First-principles data

- monoclinic CuGaTeS in Cc: r2SCAN + SOC valence split off energy 0.22 eV, valence spin splitting 16 meV, valence spin splitting coefficient α 0.62 eV Å, conduction spin splitting 15 meV, conduction spin splitting coefficient α 0.75 eV Å
- Li2Sc2ZrSe6 in C2/m: r2SCAN + SOC valence split off energy 0.44 eV, valence spin splitting 0.00 meV, valence spin splitting coefficient α 0.00 eV Å, conduction spin splitting 0.00 meV, conduction spin splitting coefficient α 0.00 eV Å
- cubic Rb2LiGaBr6 in Fm-3m: r2SCAN + SOC valence split off energy 0.31 eV, valence spin splitting 0.00 meV, valence spin splitting coefficient α 0.00 eV Å, conduction spin splitting 0.00 meV, conduction spin splitting coefficient α 0.00 eV Å
- tetragonal CuInGa4Te8 in P-42m: r2SCAN + SOC valence split off energy 0.52 eV, valence spin splitting 0.00 meV, valence spin splitting coefficient α 0.24 eV Å, conduction spin splitting 30 meV, conduction spin splitting coefficient α 0.70 eV Å
- rhombohedral Sc2S3 in R-3c: r2SCAN + SOC valence split off energy 0.095 eV, valence spin splitting 0.00 meV, valence spin splitting coefficient α 0.00 eV Å, conduction spin splitting 0.00 meV, conduction spin splitting coefficient α 0.00 eV Å
- cubic TaMnIrAl in F-43m: r2SCAN + SOC valence split off energy 0.026 eV, valence spin splitting 0.00 meV, conduction spin splitting 0.00 meV
- YInSe3 in P3m1: r2SCAN + SOC valence split off energy 0.37 eV, valence spin splitting 0.00 meV, conduction spin splitting 9 meV, conduction spin splitting coefficient α 0.38 eV Å
- cubic Ca3AsCl3 in Pm-3m: r2SCAN + SOC valence split off energy 0.22 eV, valence spin splitting 0.00 meV, valence spin splitting coefficient α 0.00 eV Å, conduction split off energy 0.001 eV, conduction spin splitting 0.00 meV